{"compound": "ZrSe2", "space_group": "R-3m", "method": "r2SCAN+D4", "cell volume (hexagonal axes) [Å³]": 241.2, "number of atoms in the cell": 9}
{"compound": "BaSr3Mg4", "space_group": "Im-3m", "method": "DFT (r2SCAN)", "unit-cell volume [Å³]": 609.8, "number of formula units Z": 2, "volume per atom [Å³]": 38.11}
{"compound": "K3Na2I5", "space_group": "Immm", "method": "DFT (r2SCAN)", "conventional cell volume [Å³]": 805.4, "number of formula units Z": 2}
{"compound": "WSn4C5", "space_group": "P3m1", "method": "rMS-RPBEl", "conventional cell volume (10 atoms) [Å³]": 156.5}